RbInF4·2H2O (space group C2/c); r²SCAN; atomic volume: 12.5 Å3/atom
NaTl-type LiCd; r²SCAN; density ρ: 5.34 g/cm³; energy above the convex hull of competing phases: -16 meV per atom; energy of cohesion: 1.59 eV per atom; DOS(EF): 0.31 per eV per atom
Rb2LiGdF6 (space group Fm-3m); r²SCAN; ⟨q_Bader⟩(Rb): 0.90 e; ⟨q_Bader⟩(Li): 0.93 e; ⟨q_Bader⟩(Gd): 2.27 e; ⟨q_Bader⟩(F): -0.83 e
Pd2CuSn (space group Pmma); PET-MAD-S 1.6 (machine-learned potential) (remark: without LO-TO splitting); highest Γ-point phonon frequency: 192 cm⁻¹
LaMn2SiN (space group Cmcm), at a temperature of 300 K; r²SCAN; median mean free path of heat-carrying phonons: 70 nm; median group velocity vg of the heat carriers: 3.0 km s⁻¹; thermal-conductivity-weighted median phonon lifetime: 21 ps
V4W3Ru2 (space group P-3m1); r²SCAN; ⟨q_Bader⟩(V): 0.94 e; ⟨q_Bader⟩(W): -0.45 e; ⟨q_Bader⟩(Ru): -1.20 e
ZnCd3SSe2Te (space group Cm), [010] axis strained by +3%, remaining dimensions unchanged; r²SCAN; lowest zone-centre optic mode frequency (negative when imaginary): 35.00 cm⁻¹
Ag5Al (space group Cm); r²SCAN; reflectivity at 450 nm: 72 %; reflectivity at 550 nm: 83 %; reflectivity at 633 nm: 84 %; reflectivity at 650 nm: 84 %
SmRh2Si2 (space group I4/mmm); r²SCAN; wavelength of the reflectance dip: 440 nm; reflectance at the dip minimum: 37 %
CaInGaF6 (space group P312); r²SCAN; max. longitudinal piezo coefficient e: 0.62 C/m2; longitudinal piezoelectric d constant maximised over direction: 44.6 pC/N; largest piezoelectric shear constant d: 92.1 pC/N; hydrostatic piezoelectric strain coefficient (magnitude): 0.0 pC/N; longitudinal piezoelectric g constant maximised over direction: 298 mV m/N; max. coupling kt²: 5.6 %
NaNpBr5 (space group C2/c); r²SCAN+rVV10; calculated energy gap: 1.41 eV
VWCoIr (space group Pmmm); r²SCAN; TN: 175 K; molecular-field ordering temperature: 285 K